hexagonal PbTi3 (P6_3/mmc, #194) / r2SCAN, from the Fermi surface / mean free-carrier plasma frequency ωpl: 2.21 eV